Al (111) on top of SiO2 (100) (rutile structure)
functional: r²SCAN+rVV10 with HSE06 band edges
ΦBn: 2.08 eV
observed: Al on SiO2 (amorphous): Schottky barrier for electrons = 3.2 eV (film, 300 K, photoelectric threshold, metal into oxide, internal photoemission)

tetragonal Cu4IrNi3 (#139), at 15 GPa
functional: hybrid DFT (HSE06)
DOS near EF (about ±0.2 eV): 0.361 states/eV per atom
spin polarization P close to the Fermi level: -42.89 %
maximum local spin moment: 1.041 μ_B

triclinic Ni2P2S3Se3 (#1)
functional: r²SCAN+rVV10
net magnetic moment μ: 0.00 Bohr magnetons per atom

GdInO3 (P63cm)
functional: r²SCAN+rVV10
shear modulus μ: 61 GPa
Young's modulus of elasticity: 163 GPa

trigonal AlCrO6W (#163)
functional: r²SCAN+U shifted to the HSE06 gap
direct absorption edge (α = 1 μm⁻¹): 3.57 eV
calculated absorption onset relative to the band gap: 0.12 eV
direct absorption edge (α = 10 μm⁻¹): 3.85 eV
α at 589 nm (direct transitions only): 0.00 per μm
η_max of an ideal 0.5 μm thick solar cell (direct transitions only): 1.0 %

Gd3PuB24 (P4/mmm)
functional: DFT (r2SCAN)
average net Bader charge per Gd atom: 1.83 e
average net Bader charge per Pu atom: 1.61 e
average net Bader charge per B atom: -0.30 e

tetragonal CaF4La2S2 (#139)
functional: DFT (r2SCAN)
bandgap pressure coefficient αP: -18.0 meV/GPa
calculated hydrostatic deformation potential of the gap (dE_g/dlnV): 1.71 eV
calculated volume deformation potential of the minimum direct band gap: 1.71 eV
K: 94.8 GPa

BaPr2Sc2O7 (P42/mnm), Mg on Sc's site, in the growth that favours it most
functional: r²SCAN with HSE06 band edges
formation energy in the +1 charge state with the Fermi level at the valence band maximum: 1.36 eV
formation energy in the 0 charge state with the Fermi level at the valence band maximum: 1.15 eV
formation energy in the -1 charge state with the Fermi level at the valence band maximum: 2.00 eV

orthorhombic Mo3Nb (#71)
functional: DFT (r2SCAN)
degree of current spin polarization (negative when minority-spin dominated): 0.00 %
minimum plasma frequency over all directions: 6.95 eV
highest Drude plasma frequency along any direction: 7.78 eV
ρ0λ: 8.0 10⁻¹⁶ Ω m²
best-axis ρλ product: 7.2 10⁻¹⁶ Ω m²
ρ0λ along the worst transport axis: 9.3 10⁻¹⁶ Ω m²

rutile tin dioxide, diffusion of the La_Sn-V_Sn complex, charge state -5
functional: DFT (r2SCAN)
remark: The guest and the vacancy have formal charges of one sign, so they may repel, and be kept together only by the definition; this method missed its lab check
migration energy barrier in the [0 0 1] direction: 3.54 eV

orthorhombic InLa2Ni2 (#55)
functional: DFT (r2SCAN)
elastic modulus c44: 32.2 GPa
elastic modulus c55: 34.0 GPa
elastic modulus c66: 30.7 GPa

C6H6N4O3Pb (P-1), electrons
functional: r²SCAN + SOC
remark: The electrons are so heavy that they may hop rather than move in bands, which the calculation assumes
Seebeck coefficient (1e+18 cm⁻³ doping, 600 K): -756 uV/K
Seebeck coefficient (1e+19 cm⁻³ doping, 600 K): -558 uV/K
Seebeck coefficient (1e+20 cm⁻³ doping, 600 K): -358 uV/K
Seebeck coefficient (1e+21 cm⁻³ doping, 600 K): -148 uV/K

orthorhombic AuPd4Te (#65)
functional: DFT (r2SCAN)
Pd 4d PDOS per atom integrated over occupied states: 9.4
EF-referenced center of mass of the occupied Pd 4d partial DOS: -2.53 eV
Au 5d PDOS per atom integrated over occupied states: 9.7
EF-referenced center of mass of the occupied Au 5d partial DOS: -4.15 eV
Te 5s PDOS per atom integrated over occupied states: 1.8
EF-referenced center of mass of the occupied Te 5s partial DOS: -12.39 eV

CuMgVO4 (Cmcm), O vacancy, site 8g at 0.25 0.02 0.25
functional: hybrid DFT (HSE06)
remark: further charges may be stable
(+/2+) CTL above the VBM: 1.08 eV
(+/2+) CTL below the CBM: 1.56 eV
(0/+) CTL above the VBM: 1.35 eV
(0/+) CTL below the CBM: 1.28 eV

pyrochlore Sc2Si2O7 (Fd-3m)
functional: DFT (r2SCAN)
high-frequency dielectric constant ε∞ (r2SCAN): 4.11

rhombohedral In12Mg6Sn (#166)
functional: DFT (r2SCAN)
indium 5s density of states at the Fermi energy per eV per indium atom: 0.13
indium 5p density of states at the Fermi energy per eV per indium atom: 0.42
tin 5s density of states at the Fermi energy per eV per tin atom: 0.091
tin 5p density of states at the Fermi energy per eV per tin atom: 0.43

orthorhombic BrPoY (#59)
functional: r²SCAN shifted to the HSE06 gap + SOC
calculated absorption onset relative to the band gap: 0.88 eV
direct absorption edge (α = 10 μm⁻¹): 2.25 eV
α at 589 nm (direct transitions only): 4.3 per μm
η_max of an ideal 0.5 μm thick solar cell (direct transitions only): 11.7 %

BaPdSiGe2 (I4mm), +2% biaxial strain in the (100) plane
functional: DFT (PBEsol)
calculated band gap: 0.00 eV

trigonal AsGeInS (#156)
functional: r²SCAN and r²SCAN+rVV10
total (electronic + ionic) dielectric constant: 10.8

rhombohedral potassium niobate (#148)
functional: HSE06+BSE
EB of the lowest-lying direct exciton: 1.336 eV
excitation energy of the lowest-lying bright excitonic state: 4.503 eV
RI at 589 nm (incl. excitons): 2.067
observed: KNbO3 (Amm2): refractive index = 2.3

cubic O7TiV2 (#205)
functional: DFT (r2SCAN)
D_calc: 2.76 g/cm^3
decomposition energy ΔEd (compound minus competing phases): -20 meV per atom
atomization energy per atom: 6.14 eV atom⁻¹

tetragonal AuFe2V2 (#127)
functional: DFT (r2SCAN)
net magnetic moment μ: 0.18 Bohr magnetons per atom

VMoS4 (Amm2)
functional: r²SCAN+rVV10
remark: doubtful: it includes the strain energy of another functional's geometry
ΔEf: -1.04 eV atom⁻¹

monoclinic CP2Rb2 (#12)
functional: DFT (PBEsol)
atomic volume: 31.6 Å³ per atom

monoclinic K2SSe2Sn (#12)
functional: hybrid DFT (HSE06)
calculated band gap: 2.85 eV

W3SiN5 (P321)
functional: DFT (r2SCAN)
net magnetic moment μ: 0.00 Bohr magnetons per atom

silicon-carbon-nitrogen glass (23 at.% Si, 49 at.% C and 28 at.% N, density 2.348 g/cm³)
functional: r²SCAN+rVV10
remark: a learned potential made the glass; the alloy has partly unmixed
harmonic phonon specific heat at 100 K: 0.186 kJ/(kg K)
harmonic phonon specific heat at 150 K: 0.349 kJ/(kg K)
harmonic phonon specific heat at 200 K: 0.506 kJ/(kg K)
harmonic phonon specific heat at 250 K: 0.647 kJ/(kg K)
harmonic phonon specific heat at 300 K: 0.769 kJ/(kg K)
harmonic phonon specific heat at 400 K: 0.961 kJ/(kg K)

Im-3m Fe (110)/Pnma YScO3 (001)
functional: r²SCAN+rVV10
closest atomic contact across the interface: 2.04 angstrom
interface dipole: 2.56 eV

orthorhombic Cu2Pd3Sn (#65)
functional: DFT (r2SCAN)
atomic volume: 14.7 Å³ per atom

trigonal AsKO8P2 (#147)
functional: DFT (r2SCAN)
basal-plane hole effective mass: 4.1 m_0
hole effective mass along c: 2.4 m_0

chalcopyrite magnesium germanium arsenide
functional: HSEsol
atomic volume: 24.1 Å³ per atom

hexagonal cadmium telluride
functional: derived from the RPA on a second structure type (on r²SCAN's orbitals)
absolute RPA energy difference from the rock-salt structure: 160 meV per atom